Simulation summary

- PtAl in P3m1, No. 156: PET-OMat-S (machine-learned potential) unit cell volume 123.7 Å³, number of atoms in the cell 8
- TaCoCuAl in P4mm, No. 99: r2SCAN unit cell volume (Z = 1) 52.50 Å³, volume per atom 13.12 Å³
- corundum (aluminum oxide): r2SCAN unit cell volume (hexagonal axes, Z = 6) 255.0 Å³
- Co2NiSi6 in P-3m1, No. 164: PBEsol unit cell volume (9 atoms) 113.4 Å³
- BaBiO2I in Cmcm: SevenNet-0 (machine-learned potential) unit cell volume (20 atoms) 531.7 Å³
- KClF4 (potassium tetrafluorochlorate) in I4/mcm, No. 140: PBEsol unit cell volume 403.8 Å³, number of atoms in the cell 24
- CdMgZn3STe4 in Cm, No. 8: HSE06 unit cell volume 580.8 Å³, number of formula units Z 2, volume per atom 29.04 Å³
- La2AuSb4 in P-4m2, No. 115: r²SCAN+rVV10 unit cell volume 201.8 Å³, number of atoms in the cell 7
- Cu2CdO4 in I41/a, No. 88: vdW-DF-cx unit cell volume 301.6 Å³, number of atoms in the cell 28
- corundum-type titanium(III) oxide in R-3c, No. 167: PBEsol unit cell volume (hexagonal axes, Z = 6) 305.1 Å³, volume per atom 10.17 Å³
- Pd12AgBi3 in P4/mmm: r2SCAN unit cell volume 268.6 Å³, number of formula units Z 1
- MnCo4Pd4 in I4/mmm: MACE-MPA-0 (machine-learned potential) unit cell volume 243.5 Å³, number of formula units Z 2